First-principles data

[r²SCAN+U, with HSE06's ε∞] Y2Cr2O7 in #88: highest Γ-point phonon frequency including LO–TO splitting = 748 1/cm, maximum principal refractive index n_max = 2.43
[PET-MAD-S 1.6 (machine-learned potential)] rhombohedral GeTe, (0001)-plane biaxial strain: -0.5%: strain energy = 0.327 meV atom⁻¹, mean biaxial stress (tension positive) = -0.370 GPa
[HSE06] Pb3Sn3SeTe5 in #10: computed direct band gap = 0.146 eV
[r²SCAN+rVV10] ScInSn2Cl8 in #2: number of electrons in occupied 5p states per Sn atom = 1.3, number of electrons in occupied 3p states per Cl atom = 5.4, band center ε_3p − E_VBM of occupied Cl states = -2.75 eV
[r²SCAN+U] Sr2Mn2O5 in #55, (100) surface plane, terminated by half a plane of O over O and SrO: energy of occupied surface states above the valence band maximum = 0.61 eV, tensile surface stress τ averaged over in-plane directions = -0.5 N/m
[r2SCAN] MoRu2Al, (110) film, about 8 Å thick, with Pt for the outermost Ru: density of electronic states g(E) within roughly 0.2 eV on either side of the Fermi level = 0.616 states/eV per atom
[r²SCAN+rVV10] NaCl-type ThSe(100)/hexagonal Ru(10-10) junction: ideal work of separation (W_sep) = 3.52 J/m2, shortest nearest-neighbor distance across the interface = 2.57 Å, interfacial contact potential = -2.11 eV
[r²SCAN+rVV10 and r²SCAN] GaSiPS in #156: maximum e33 over all directions = 0.04 C/m², longitudinal d_max = 2.0 pC/N, max. piezo charge constant d (shear mode) = 4.7 pC/N, magnitude of the hydrostatic piezoelectric coefficient dh = 0.3 pC/N, maximum longitudinal g coefficient = 27.1 mV m/N, largest electromechanical coupling k_t² = 0.0 %